AuInTe2 in I-42m; mBEEF; unit cell volume: 578.6 Å³; number of formula units Z: 4; volume per atom: 36.16 Å³
CaGeTe2 in P4/mmm; MS-PBEl; unit-cell volume: 120.7 Å³; number of formula units Z: 1; volume per atom: 30.19 Å³